Compound & Symmetry & Method & Remark & Result \\
\hline
rhombohedral Li5V4B10F2 & R-3m, rhombohedral & r2SCAN & - & unit cell volume (hexagonal axes, 63 atoms) 587.8 Å³ \\
CdPb & R-3m & PBEsol & - & unit cell volume (hexagonal axes) 157.1 Å³; number of formula units Z 3 \\
Zr4BN3 & Pm-3m & r2SCAN & - & unit cell volume 100.9 Å³; number of atoms in the cell 8 \\
cubic CrNi7 & Fm-3m, cubic & PBEsol & - & unit cell volume 338.1 Å³; number of formula units Z 4 \\
cubic Cd6Sn5As12 & I-43m, cubic & r2SCAN+rVV10 & - & unit cell volume (Z = 2) 1421 Å³ \\
tetragonal Ta2W2Co & I4/mmm, tetragonal & PBEsol & not the ground state & unit cell volume (Z = 2) 153.7 Å³; volume per atom 15.37 Å³ \\
C3S8 & P-1 & r2SCAN+rVV10 & - & unit cell volume 447.7 Å³; number of atoms in the cell 22 \\
NaAgCuAuS2 & I-4m2 & r2SCAN & - & unit cell volume (Z = 8) 943.7 Å³; volume per atom 19.66 Å³ \\
K3Tl3SnO8 & R-3m & r2SCAN & - & unit cell volume (hexagonal axes, Z = 3) 735.8 Å³ \\
Al2GeTe & I-42d & HSE06 & - & unit cell volume (16 atoms) 428.5 Å³ \\
tetragonal LiTiPb2O6 & I4/m, tetragonal & MACE-MPA-0 (machine-learned potential) & - & unit cell volume (20 atoms) 248.3 Å³ \\
tetragonal RuRh2Pt & I4/mmm, tetragonal & PET-OMat-S (machine-learned potential) & - & unit cell volume (Z = 2) 114.6 Å³ \\
monoclinic ordered Sc2Hf0.5Zr0.5 & C2/c, monoclinic & r2SCAN & - & unit cell volume 580.3 Å³; number of atoms in the cell 24 \\
orthorhombic La3Zn & Immm, orthorhombic & r2SCAN & - & unit cell volume 257.0 Å³; number of atoms in the cell 8 \\
Y4Ir2Zn & R-3m & r2SCAN & - & unit cell volume (hexagonal axes) 483.4 Å³; number of atoms in the cell 21; volume per atom 23.02 Å³ \\
monoclinic Cu2SiSeS2 & Cc, monoclinic & LDA & - & unit cell volume (24 atoms) 428.8 Å³; volume per atom 17.87 Å³ \\
cubic MnRh & Pm-3m, cubic & LDA & - & unit cell volume 25.93 Å³; number of formula units Z 1; volume per atom 12.97 Å³ \\
cubic CdAuSn & F-43m, cubic & SevenNet-0 (machine-learned potential) & - & unit cell volume 295.0 Å³; number of formula units Z 4; volume per atom 24.58 Å³ \\
tetragonal lanthanum nickel borocarbide (LaNi2B2C) & I4/mmm, tetragonal & PBEsol & - & unit cell volume (Z = 2) 136.5 Å³ \\
K2BrI & P4/mmm & PET-MAD-S 1.6 (machine-learned potential) & - & unit cell volume 143.0 Å³; number of formula units Z 1 \\
triclinic BiSb2S5 & P-1, triclinic & r2SCAN+rVV10 & - & unit cell volume (Z = 2) 439.4 Å³ \\
cubic BaZnFeH6 & F-43m, cubic & LDA & - & unit cell volume (Z = 4) 351.5 Å³ \\
Na3TaNb2O9 & Amm2 & PBEsol & - & unit cell volume 370.1 Å³; number of formula units Z 2 \\
monoclinic Pd5Ge & C2/m, monoclinic & r2SCAN & - & unit cell volume (Z = 4) 358.6 Å³ \\